{"formula": "TaMo5", "sg": "#12", "xc": "DFT-r2SCAN", "lightness (L*)": 81, "CIELAB a*": 2, "b* (CIELAB color)": -1, "C*": 2}
{"formula": "Fm-3m Pt(111) on Pm-3m SrHg(111)", "xc": "r2SCAN+rVV10", "work of separation (WoS) [J/m²]": 2.83, "shortest interatomic distance across the interface [Å]": 2.77, "contact potential [eV]": 2.80}
{"formula": "YInSn", "sg": "#156", "xc": "DFT-r2SCAN", "Fermi-level DOS projected onto Y 4d orbitals (per eV per Y atom)": 0.12, "Fermi-level DOS projected onto In 5s orbitals (per eV per In atom)": 0.016, "Fermi-level DOS projected onto In 5p orbitals (per eV per In atom)": 0.057, "Fermi-level DOS projected onto Sn 5s orbitals (per eV per Sn atom)": 0.014, "Fermi-level DOS projected onto Sn 5p orbitals (per eV per Sn atom)": 0.036}
{"formula": "CoRu4Ir4", "sg": "#139", "xc": "DFT-r2SCAN", "total magnetic moment per atom [Bohr magnetons per atom]": 0.11}
{"formula": "AuGaS2", "sg": "#9", "xc": "DFT-r2SCAN", "elastic modulus c11 [GPa]": 79.0, "elastic modulus c12 [GPa]": 23.1, "elastic modulus c13 [GPa]": 35.2, "elastic modulus c22 [GPa]": 36.3, "elastic modulus c23 [GPa]": 21.0, "elastic modulus c33 [GPa]": 40.6}
{"formula": "C22H28Cl6O2Sn2", "sg": "#2", "xc": "r2SCAN+rVV10", "H–C nearest-neighbor distance [Å]": 1.08, "C–C nearest-neighbor distance [Å]": 1.38, "C–O nearest-neighbor distance [Å]": 1.45, "Sn–C nearest-neighbor distance [Å]": 2.14, "Sn–Cl nearest-neighbor distance [Å]": 2.36}
{"formula": "GaOF", "sg": "P41212", "xc": "DFT-r2SCAN", "mean onsite force constant of the gallium atoms [N/m]": 341, "mean onsite force constant of the oxygen atoms [N/m]": 302, "mean onsite force constant of the fluorine atoms [N/m]": 125}
{"formula": "Ca3SeO6", "sg": "#148", "case": "p-type carriers", "xc": "HSE06 with spin–orbit coupling", "thermopower S with 1e+18 carriers/cm³ at 600 K [uV/K]": 818, "thermopower S with 1e+19 carriers/cm³ at 600 K [uV/K]": 620, "thermopower S with 1e+20 carriers/cm³ at 600 K [uV/K]": 422, "thermopower S with 1e+21 carriers/cm³ at 600 K [uV/K]": 225}
{"formula": "TlPt2Se3", "sg": "P-3m1", "case": "F on Se's site", "xc": "r2SCAN with HSE06 band edges", "ZPL (e⁻ capture at q = +1) [eV]": 0.70, "relaxation energy E_rel (electron capture, initial charge +1) [eV]": 0.15, "average phonon energy for electron capture in charge state +1 [meV]": 18, "lower-bound Huang-Rhys factor for capture of an electron by the defect with charge +1": 8.2, "classical nonradiative multiphonon (NMP) barrier for electron capture in charge state +1 [eV]": 0.50, "PL peak position for radiative electron capture by the +1 charge state [eV]": 0.55}
{"formula": "Sn3Se3S", "sg": "#11", "xc": "r2SCAN+rVV10", "DOS at EF with SOC [per eV per atom]": 0.02}
{"formula": "Ba2MgAu", "sg": "#123", "xc": "DFT-r2SCAN", "Bader partial charge averaged over Ba sites [e]": 1.07, "Bader partial charge averaged over Mg sites [e]": -0.72, "Bader partial charge averaged over Au sites [e]": -1.41}
{"formula": "Au3Ga2Bi2", "sg": "#12", "xc": "DFT-r2SCAN", "elastic modulus c11 [GPa]": 65.8, "elastic modulus c12 [GPa]": 47.8, "elastic modulus c13 [GPa]": 49.2, "elastic modulus c22 [GPa]": 121, "elastic modulus c23 [GPa]": 45.0, "elastic modulus c33 [GPa]": 89.3}